At the r2SCAN+rVV10 level, Sr₇LaSi₁₆ (#191) shows a smallest principal plasma frequency ħω_p of 2.42 eV, a second-largest principal plasma energy ħω_p as a fraction of the largest of 1, a solar absorptance of a flat surface of 36 %, a T_vis (daylight, 10 nm thick film) of 63 %, a plasmonic figure of merit −ε′/ε″ at 633 nm of 1.87 and a reflectivity R(λ = 633 nm) of 67 %.
At the DFT (r2SCAN) level, Cu₆Ge₁₉O₃₂ (#10) (wavelength: 555, thickness: 200) shows a smallest principal plasma frequency ħω_p of 0.16 eV, a second-largest principal plasma energy ħω_p as a fraction of the largest of 0.85, a reflectivity R(λ = 555 nm) of 31 %, a plasmonic figure of merit −ε′/ε″ at 555 nm of 0.00, a perceptual lightness L* of 62 and an a* (CIE 1976 L*a*b*) of 3.